Computed values

[r2SCAN+rVV10] C18H28CoF6O6 in P-1, no. 2: avg. Bader charge (Co) = 1.48 e, avg. Bader charge (H) = 0.07 e, avg. Bader charge (C) = 0.44 e, avg. Bader charge (O) = -1.21 e, avg. Bader charge (F) = -0.68 e
[r²SCAN] Ag14InGa in Amm2: avg. Bader charge (Ag) = -0.04 e, avg. Bader charge (In) = 0.41 e, avg. Bader charge (Ga) = 0.15 e
[r2SCAN+rVV10] C8H14O2N2 in P-1, no. 2: avg. Bader charge (C) = 0.47 e, avg. Bader charge (H) = 0.10 e, avg. Bader charge (O) = -1.26 e, avg. Bader charge (N) = -1.33 e
[r²SCAN] Ca2NiSi2 in C2/m: avg. Bader charge (Ca) = 1.34 e, avg. Bader charge (Ni) = -0.86 e, avg. Bader charge (Si) = -0.91 e
[r²SCAN] BaInSn3 in Cmcm, no. 63: avg. Bader charge (Ba) = 1.32 e, avg. Bader charge (In) = -0.07 e, avg. Bader charge (Sn) = -0.42 e
[r2SCAN+rVV10] C9H9N in P2_1/c, no. 14: avg. Bader charge (N) = -1.30 e
[r2SCAN+rVV10] SrBi2 in P2_1/m, no. 11: avg. Bader charge (Sr) = 1.36 e, avg. Bader charge (Bi) = -0.68 e
[r²SCAN] Na2LaYS4 in P2/m, no. 10: avg. Bader charge (Na) = 0.87 e, avg. Bader charge (La) = 1.91 e, avg. Bader charge (Y) = 2.04 e, avg. Bader charge (S) = -1.42 e